Computed values

compound & space group & functional & result \\
\hline
Lu$_2$S$_3$ & R$\bar{3}$m, rhombohedral & r²SCAN+D3(BJ) & volume of the unit cell (hexagonal axes, Z = 3) 375.3 Å³; volume per atom 25.02 Å³ \\
Rb$_3$K$_3$Ag$_2$O$_2$ & Pmmm, orthorhombic & GGA-PBE & unit cell volume 339.4 Å³; number of formula units Z 1 \\
rock-salt HgSe & Fm$\bar{3}$m, cubic & HSE06 & unit cell volume 188.0 Å³; number of formula units Z 4 \\
Cu$_3$S$_8$ & R$\bar{3}$, rhombohedral & r²SCAN & cell volume V (hexagonal axes) 572.6 Å³; number of atoms in the cell 33 \\
Nb8Co2Al9 & P-6m2 & r²SCAN & cell volume V (Z = 1) 294.1 Å³ \\
Sr2AlNbO6 & P4/mmm & GGA-PBEsol & cell volume 119.1 Å³; number of formula units Z 1 \\
ZnRhF$_6$ & P3, trigonal & r²SCAN & unit cell volume 291.6 Å³; number of formula units Z 3 \\
MgHgAsBr & P3m1, trigonal & SevenNet-l3i5 (machine-learned potential) & cell volume V 126.7 Å³; number of atoms in the cell 4 \\